Calculated properties

[r2SCAN] Y2CuAu3Ge4 in No. 115: unit cell volume = 192.4 Å³, number of atoms in the cell = 10
[r2SCAN+rVV10] Ba3Mg2 in P4/mmm: unit cell volume = 459.7 Å³, number of atoms in the cell = 10, volume per atom = 45.97 Å³
[PET-OMat-S (machine-learned potential)] Ti2MoSb in P4/mmm: unit cell volume (Z = 1) = 69.74 Å³, volume per atom = 17.44 Å³
[N12] SrPbTi2O6 in No. 25: unit cell volume = 121.9 Å³, number of formula units Z = 1
[PET-OMat-S (machine-learned potential)] Y2Sc2In3N7 in No. 44: unit cell volume = 367.9 Å³, number of atoms in the cell = 28
[PBEsol] Sr2ErPt4Ga3 in No. 115: unit cell volume = 205.7 Å³, number of formula units Z = 1
[rigid-ion Morse (force field)] TiO2 in P63/mmc: unit cell volume = 279.3 Å³, number of formula units Z = 4
[r2SCAN+rVV10] WMoIrCu in No. 47: unit cell volume = 56.62 Å³, number of atoms in the cell = 4
[r2SCAN] Ga6ScAlO12 in No. 148: unit cell volume (hexagonal axes, Z = 3) = 601.3 Å³
[r2SCAN] YNbCo2Sb2 in No. 31: unit cell volume (Z = 2) = 228.7 Å³
[r2SCAN+U] NaLi2FeF6 in No. 225: unit cell volume = 528.0 Å³, number of formula units Z = 4
[MACE-MPA-0 (machine-learned potential)] Cd2MnO4 in No. 69: unit cell volume (Z = 4) = 336.7 Å³